Simulation summary

MgBe3GeN4 (P3m1, trigonal) by r²SCAN -> shear elastic modulus 147 GPa, elastic modulus 351 GPa